Calculated properties

* Cd1 Cu2 S2 Se2 Sn1 (#42): GGA-PBEsol unit cell volume (Z = 4) 713.0 Å³